crystal	symmetry	case	functional	remark	result
NbW	Amm2	+1.6% uniaxial strain along [001]	r2SCAN	-	longest distance from Nb to its first shell of neighbours 3.307 Å; mean transverse strain -0.599 %
tetragonal CdZnTe2(100) [zincblende (110)]/perovskite CaSnO3(100) interface	-	-	r2SCAN+rVV10 with HSE06 band edges	-	valence offset (film less substrate) 2.32 eV; conduction offset (film less substrate) -0.361 eV
Li4Zn4As3P	Cm	-	HSE06	-	volume 16.4 Å³/atom
BaSr2FeO5	Immm	-	PBEsol+SOC	-	density of states within about 0.4 eV of the Fermi level 0.348 states/eV per atom; largest orbital moment on one atom, in size 0.091 μB
amorphous Hf33.33O66.67	-	Ti substitutional on Hf, average over sites	HSE06	this method failed its lab check; a learned potential made the glass	effective correlation energy U (charge -1) 1.36 eV
C21H17ClFN3O2	P1	-	r2SCAN+rVV10	-	computed band gap 3.62 eV
Ba2SmSbO6	Fm-3m	electrons	r2SCAN with spin–orbit coupling	-	highest power factor over relaxation time (300 K) 9.4 ×10¹⁰ W/(m K² s); highest power factor over relaxation time (600 K) 33 ×10¹⁰ W/(m K² s); highest power factor over relaxation time (900 K) 61 ×10¹⁰ W/(m K² s)
Cu2Ag5	I4/mmm	-	r2SCAN	-	reflectance (450 nm) 68 %; reflectance (550 nm) 83 %; reflectance (633 nm) 91 %; reflectance (650 nm) 92 %
Pd6CuAl2	P42/mnm	-	r2SCAN	-	reflectance (450 nm) 56 %; reflectance (550 nm) 60 %; reflectance (633 nm) 61 %; reflectance (650 nm) 61 %
LaBiSbO6	P2/c	-	r2SCAN+rVV10	-	computed band gap 0.84 eV
Sr2MgPd3Ge4	C222	-	PBEsol	-	density of states within about 0.4 eV of the Fermi level 0.480 states/eV per atom
ZrNbMn4	P-3m1	-	PBEsol	-	density of states within about 0.4 eV of the Fermi level 1.413 states/eV per atom; spin polarisation near the Fermi level 2.08 %; shear modulus (Hill average) 57.92 GPa; Young's modulus (Hill average) 159.9 GPa; elastic constant C11 300.5 GPa; elastic constant C12 201.9 GPa
Y4Zr4O5N4I6	Immm	-	diffusion Monte Carlo on cohesion (with LDA's fixed nodes)	-	cohesive energy by diffusion Monte Carlo 6.12 eV per atom
Ta3Ru4Zn	Pmmm	-	r2SCAN	-	nearest neighbours (Ta–Ru) 2.62 Å; nearest neighbours (Ru–Zn) 2.70 Å
Sc2S3	P21/m	-	r2SCAN	without LO-TO splitting	top optical phonon 386 cm-1
La7Y	P-6m2	-	r2SCAN	-	energy above hull 26 meV/atom; cohesive energy 3.93 eV/atom; density 5.80 g/cm³
LuSc3Mn4Si4	Pm	-	r2SCAN+rVV10	-	density 5.30 g/cm³; energy above competing phases -4 meV/atom; cohesive energy 4.88 eV/atom; states at Fermi level 0.61 per eV per atom
VRhAl5	P4/mmm	-	r2SCAN	-	magnetisation 0.21 T; spin polarisation at Fermi level 21 %
Ag2V3TeS6	Amm2	-	r2SCAN	-	permittivity at 633 nm (ε1) 11; permittivity at 633 nm (ε2) 15
Sr6Co3ScO12	P1	-	r2SCAN+U	has imaginary modes; without LO-TO splitting	top optical phonon 619 cm-1
CoPd2Ag	R-3m	-	r2SCAN	-	field gradient Vzz (Co) -0.46 ×10²¹ V/m²; field gradient's asymmetry (Co) 0.00; quadrupole coupling size (Co) 4.64 MHz; highest NQR line (Co) 0.993 MHz; field gradient Vzz (Pd) 5.42 ×10²¹ V/m²; field gradient's asymmetry (Pd) 0.00
Na2H4Te2O7	P-1	hole-type charge carriers	HSE06 with spin–orbit coupling	-	Seebeck coefficient at 900 K (doping 1e+18 per cm³) 794 μV/K; Seebeck coefficient at 900 K (doping 1e+19 per cm³) 596 μV/K; Seebeck coefficient at 900 K (doping 1e+20 per cm³) 397 μV/K; Seebeck coefficient at 900 K (doping 1e+21 per cm³) 199 μV/K
NiHfCl6	P-31c	absolute temperature 300 K	r2SCAN+U+rVV10	-	lattice thermal conductivity (a) 2.9 W/(m K); lattice thermal conductivity (b) 2.9 W/(m K); lattice thermal conductivity (c) 0.76 W/(m K)
La4MnOSe6	P63mc	neutral vacant La site, Wyckoff position 2b at (1/3, 2/3, 0), in the La-rich limit	r2SCAN	-	defect formation energy 7.53 eV
RbBePO4	Pna21	(110) surface	r2SCAN	-	surface energy 0.55 J/m2
TaRh2Al	P4/mmm	-	HISS	-	lowest optical phonon at the zone centre (negative if imaginary) 132.6 cm⁻¹
CsRbMg2As2	P4mm	on the lattice of CsRbMg2P2	r2SCAN	-	mean distance to the nearest neighbour 2.969 Å; mean distance from the As site to its 4 nearest neighbours 2.687 Å
Sr3Ag7Al2	R-3m	-	r2SCAN	-	permittivity at 633 nm (ε1) -15; permittivity at 633 nm (ε2) 10
ZrIr2Si	-	(001) film, about 10 Å thick (on the ordered crystal's own axes), with Ni for the outermost Ir	HSE06	-	density of states within about 0.2 eV of the Fermi level 0.425 states/eV per atom
C30H36Cl4Mn2N6	P-1	-	HSE06	-	computed least direct gap 3.68 eV
Ti2ScN	R-3m	-	HSE06	-	computed band gap 0.00 eV
La3Ru4P4	Immm	-	r2SCAN	-	absorption of a small sphere in water (400 to 700 nm) 14 μm²/μm³; absorption of a small sphere in water (700 to 1350 nm) 5.2 μm²/μm³